DFT results

When CaMgAgGa [F-43m] is calculated with PET-OMAD-S (machine-learned potential), the frequency of the lowest Γ-point optical mode (negative values denote imaginary frequencies) is 81.91 1/cm.
We ran r2SCAN on V4FeW3 [No. 229] and found that its frequency of the lowest Γ-point optical mode (negative values denote imaginary frequencies) is 140.8 1/cm.
When Sb2O2Se [No. 139] is calculated with PBEsol, the frequency of the lowest Γ-point optical mode (negative values denote imaginary frequencies) is -50.35 1/cm.
When V4GaSnC2 [No. 187] is calculated with PBEsol, the frequency of the lowest Γ-point optical mode (negative values denote imaginary frequencies) is 85.02 1/cm.
We ran PBEsol on PbCO2Cl [No. 12] (biaxial ε_∥ = +1%, (010) plane) and found that its frequency of the lowest Γ-point optical mode (negative values denote imaginary frequencies) is 34.50 1/cm, its mean clamped-ion dielectric constant is 4.674 and its directionally averaged long-wavelength refractive index is 2.162.
We ran r2SCAN on RbSr2O6At [No. 148] and found that its frequency of the lowest Γ-point optical mode (negative values denote imaginary frequencies) is 84.41 1/cm, its mean clamped-ion dielectric constant is 3.257, its directionally averaged long-wavelength refractive index is 1.805 and its linear birefringence (e-ray index minus o-ray index) is 0.043.
We ran PBEsol on Mn4Fe2InGa [Pmmm] and found that its frequency of the lowest Γ-point optical mode (negative values denote imaginary frequencies) is 110.2 1/cm.
When TaV4W [No. 216] is calculated with PBEsol, the frequency of the lowest Γ-point optical mode (negative values denote imaginary frequencies) is 159.9 1/cm, the dimensionless electron–phonon coupling λ_el-ph is 0.136 and the electronic MFP λ_e (T = 300 K) is 18.13 nm.
When Sr4ZrPb3O12 [No. 2] (biaxial ε_∥ = +0.8%, (010) plane) is calculated with r2SCAN, the frequency of the lowest Γ-point optical mode (negative values denote imaginary frequencies) is 73.52 1/cm, the mean clamped-ion dielectric constant is 5.106 and the directionally averaged long-wavelength refractive index is 2.260.
We ran PBEsol on Ag2CdZrSe2Te2 [Fmm2] and found that its frequency of the lowest Γ-point optical mode (negative values denote imaginary frequencies) is 20.34 1/cm.
We ran PET-OMAD-S (machine-learned potential) on Pt3Rh [Pm-3m] and found that its frequency of the lowest Γ-point optical mode (negative values denote imaginary frequencies) is 134.5 1/cm.
When HgBe3S2Se2 [No. 25] is calculated with PBEsol, the frequency of the lowest Γ-point optical mode (negative values denote imaginary frequencies) is 32.58 1/cm, the mean clamped-ion dielectric constant is 7.027 and the directionally averaged long-wavelength refractive index is 2.651.